Formula & Symmetry & Method & Optical reflectivity R at 450 nm [%] & Optical reflectivity R at 550 nm [%] & Optical reflectivity R at 633 nm [%] & Optical reflectivity R at 650 nm [%] \\
\hline
Ca$_3$Ir$_4$Ge$_4$ & #71 & r2SCAN & 50 & 54 & 55 & 54 \\
PtSnS$_3$ & #62 & r2SCAN+rVV10 & 43 & 43 & 40 & 39 \\
TiGeSb & #129 & r2SCAN & 55 & 54 & 52 & 51 \\
BaPd5Ge2 & Immm & r2SCAN & 52 & 53 & 55 & 55 \\
LaSc$_2$O$_4$ & #63 & r2SCAN & 7 & 5 & 19 & 26 \\
Tb$_2$Pd$_2$Pb & #127 & r2SCAN & 52 & 48 & 51 & 51 \\
Zr$_8$C$_3$ON$_4$ & #166 & r2SCAN & 18 & 59 & 74 & 75 \\
Zr$_6$C$_5$ & #12 & r2SCAN & 44 & 44 & 43 & 43 \\
RhPtAs & #216 & r2SCAN & 42 & 49 & 58 & 56 \\
Mn2TiAl & P4/mmm & r2SCAN & 53 & 48 & 50 & 51 \\
AgAuZn$_{14}$ & #38 & r2SCAN & 85 & 81 & 80 & 80 \\
Zr$_3$InN & #47 & r2SCAN & 50 & 51 & 53 & 53 \\
ordered BaMg$_2$Ge$_{1.5}$Si$_{0.5}$ & #115 & r2SCAN & 49 & 40 & 34 & 34 \\
SrMg$_2$Au$_4$Al & #166 & r2SCAN & 72 & 64 & 63 & 63 \\
LiPd6Pt & Fm-3m & r2SCAN & 66 & 68 & 77 & 78 \\
TiTaRh & #63 & r2SCAN & 54 & 59 & 60 & 60 \\
MoPt$_4$Cu & #12 & r2SCAN & 68 & 69 & 69 & 69 \\
BaLaCl$_4$ & #15 & r2SCAN+rVV10 & 12 & 16 & 19 & 19 \\
CaMnBi$_2$ & #129 & r2SCAN+rVV10 & 44 & 38 & 38 & 41 \\
Ag$_2$SnSe$_2$ & #166 & r2SCAN & 48 & 45 & 43 & 42 \\
Y$_2$RhAgC & #123 & r2SCAN & 51 & 44 & 43 & 44 \\
La$_3$Ga$_2$Ge$_4$ & #12 & r2SCAN & 45 & 48 & 51 & 51 \\
LaTiAs2 & R-3m & r2SCAN & 44 & 43 & 43 & 42 \\
anti-PbO-type cobalt(II) selenide & - & r2SCAN+rVV10 & 38 & 37 & 40 & 42 \\